| Compound | Symmetry | Case | Functional | Remark | Result | measured |
|---|---|---|---|---|---|---|
| PdCu3/Si (111) contact | - | - | r2SCAN with HSE06 band edges | this method failed its lab check | electron injection barrier 0.66 eV; hole injection barrier 0.46 eV | - |
| orthorhombic PbSiO4 | C222_1 | - | DFT (PBEsol) | - | volume per atom 15 A^3/atom | - |
| Si0.61Ba0.26La0.13O1.37N0.2 glass | - | - | r2SCAN+rVV10 | a learned potential made the glass | average Z*(Ba) 2.67 e; average Z*(La) 3.84 e; average Z*(N) -2.27 e; average Z*(O) -1.92 e; average Z*(Si) 3.10 e | - |
| YIr3P | P4/nmm | - | r2SCAN meta-GGA | - | theoretical density 13.89 g/cm3; E_compound − E_competing phases 18 meV/atom; cohesive energy (E_coh) 6.64 eV per atom; DOS at EF 0.62 per eV per atom | - |
| orthorhombic ZrFeB4 | Cmmm | - | r2SCAN meta-GGA | - | computed band gap 0.0 eV | - |
| hexagonal Fe5Sn3 | P6_3/mcm | - | r2SCAN meta-GGA | - | theoretical density 7.92 g/cm3; E_compound − E_competing phases 294 meV/atom; cohesive energy (E_coh) 3.83 eV per atom; DOS at EF 0.49 per eV per atom | - |
| cubic TaIrTiAl | F-43m | - | HISS | not the ground state | lowest optical phonon frequency at Γ (imaginary shown as negative) 155.3 cm⁻¹ | - |
| hexagonal Zr3PtCu2Al3 | P-62m | - | PBEsol+SOC | - | electron–phonon coupling constant λ 0.26; share of the total EPC constant due to the three lowest-frequency phonon branches 14 %; critical temperature for superconductivity 0.00 K; anisotropic superconducting transition temperature 0.00 K; γ (with electron-phonon mass enhancement) 13 mJ/(K² mol of formula units); density of states at the Fermi level for both spins 0.47 per eV per atom | - |
| Zr2ZnN | P63/mmc | - | r2SCAN meta-GGA | - | imaginary part of the interband dielectric function at 0.5 eV 16; imaginary part of the interband dielectric function at 0.75 eV 21; imaginary part of the interband dielectric function at 1 eV 31; imaginary part of the interband dielectric function at 1.25 eV 34; imaginary part of the interband dielectric function at 1.5 eV 23; imaginary part of the interband dielectric function at 2 eV 17 | - |
| Li2BaAs2 | I4/mmm | - | r2SCAN meta-GGA | - | computed smallest direct gap 0.84 eV | - |
| BaO-HfO2-ZrO2 glass (molar ratio 40:30:30) | - | - | r2SCAN+rVV10 | a learned potential made the glass | electronic contribution to the dielectric constant 3.79; static permittivity εs 16.8 | - |
| triclinic RbZn2MnCl8 | P-1 | - | r2SCAN+U+rVV10 shifted to the HSE06 gap | - | n(589 nm) at 49° from the b axis 1.68; refractive index at 589 nm at 45° to the c axis 1.98; principal refractive index at 589 nm (21° from a) 2.13 | - |
| WFe2 Laves phase | - | (10-11) face, outermost layer a half-occupied layer of Fe, subsurface 2 Fe | r2SCAN meta-GGA | - | surface energy per unit area 2.9 J m-2 | - |
| tetragonal ZrRu3Al2 | P4/mmm | - | r2SCAN meta-GGA | - | shear elastic modulus 96.0 GPa; E 249 GPa; negative ratio of transverse to axial strain 0.30; theoretical density 8.47 g/cm3; K 206 GPa; universal anisotropic index 0.20 | - |
| monoclinic NaSnH | P2_1/m | - | PBEsol+SOC | - | lowest optical phonon frequency at Γ (imaginary shown as negative) 82.90 cm⁻¹ | - |
| orthorhombic Y2MgIn3 | Fmmm | - | r2SCAN meta-GGA | metallic, and in good metals electrons carry most of the heat | Pugh's ductility index (B/G) 1.47; P-wave velocity VP 4.42 km s⁻¹; transverse acoustic velocity 2.64 km s⁻¹; average sound speed v_avg 2.92 km s⁻¹; θD 297 K; amorphous limit of the lattice thermal conductivity 0.63 W/m-K | - |
| tetragonal Ta2MnCoIr2Zn2 | P-4m2 | - | r2SCAN meta-GGA | - | magnetic moment 0.2 μB per atom | - |
| ScNbCo2 | P4/mmm | - | r2SCAN+SOC | - | magnetocrystalline anisotropy K -0.21 MJ/m³; magnetocrystalline anisotropy energy -0.039 meV per magnetic atom; spin contribution to the magnetization 0.41 T | - |
| tetragonal V8Al7 | P4_2/mnm | - | r2SCAN meta-GGA | - | nearest-neighbour V–V distance 2.32 Å; shortest V–Al distance 2.54 Å; nearest-neighbour Al–Al distance 2.60 Å | - |
| Ag6Mo2O7F3Cl | P3m1 | neutral O vacancy (site 1 of 3), 38-atom cell, from the pure elements | r2SCAN meta-GGA | doubtful: it includes the strain energy of another functional's geometry | energy of formation 3.1 eV | - |
| CuBe2GaSe4 | I-4 | temperature: 300 | r2SCAN+rVV10 | - | κL along the highest-κ direction at 300 K (r2SCAN, BTE) 15.81 W/m-K; κL (avg., isotopically pure, 300 K, r2SCAN-BTE) 16.19 W/m-K; 4-phonon to total scattering rate ratio for heat-carrying modes (phonon BTE, r2SCAN, 300 K) 8.4 %; mean free path above which phonons carry half of the heat at 300 K (Boltzmann transport, r²SCAN) 265.2 nm; lattice contribution to the thermal conductivity along a at 300 K (Boltzmann transport, r2SCAN functional) 15.81 W/m-K; lattice thermal conductivity along the b axis at 300 K (BTE, r2SCAN) 15.81 W/m-K | - |
| La2MgIr3P4 | P-4m2 | - | r2SCAN meta-GGA | - | worst-axis resistivity scaling figure of merit ρ0 × λ 37.2 ×10⁻¹⁶ Ω m² | - |
| rhombohedral Ga8PAs4Sb3 | R3m | neutral native As interstitial (As(i)), 48-atom supercell, referenced to the pure elements | DFT (PBEsol) | - | energy of formation 2.5 eV | - |
| monoclinic Al(OH)2I·2H2O | C2/c | (110) face, outermost layer H, subsurface I, from the bulk band edges | r2SCAN+rVV10 | - | surface electron affinity 2.4 eV | - |
| tetragonal LiSrP | P4/nmm | neutral Li monovacancy (V(Li)), 24-atom supercell, referenced to the pure elements | r2SCAN+D3(BJ)-ATM | - | energy of formation 2.1 eV | - |
| trigonal Be2CdZn3Te6 | P3m1 | - | r2SCAN meta-GGA | - | lowest optical phonon frequency at Γ (imaginary shown as negative) 25.08 cm⁻¹; direction-averaged optical dielectric constant 7.476; directionally averaged long-wavelength refractive index 2.734 | - |
| AlB2 | P6/mmm | - | r2SCAN meta-GGA | - | shear elastic modulus 126 GPa; E 311 GPa | Young's modulus = 500 GPa (single crystal, platelets, tensile, in platelet plane) |
| orthorhombic BaIr2Ga2 | Fddd | - | r2SCAN meta-GGA | - | L* 75; CIELAB a* 0.00; b* (CIELAB color) 0.00; C* 0.00 | - |
| rhombohedral GeSc2Se4 | R3m | - | r2SCAN+rVV10 | - | enthalpy of formation -1.4 eV per atom | - |
| monoclinic K5ErMo4O16 | C2/c | - | r2SCAN meta-GGA | - | shear elastic modulus 18 GPa; E 46 GPa | - |
| LiGa3GeBiSb | P3m1 | - | r2SCAN+D4 | - | computed band gap 0.0 eV | - |
| orthorhombic Sr2CaP2 | Ibam | Ca monovacancy (V(Ca)) | r2SCAN+rVV10 with HSE06 band edges | further charges may be stable | zero-phonon transition energy for electron capture by the q = +2 defect 1.38 eV; reorganization energy for electron capture by the q = +2 defect 0.41 eV; luminescence peak if a centre of charge +2 captures an electron radiatively 0.97 eV; emission linewidth at 300 K for electron capture by the +2 charge state 0.35 eV | - |